According to r²SCAN+U, Fe2ScSnO6 in P1 has an effective mass of electrons at an angle of 19° to the crystallographic b axis of 2.1 m₀ and an electron effective mass along a direction 11° from [110] of 2.2 m₀.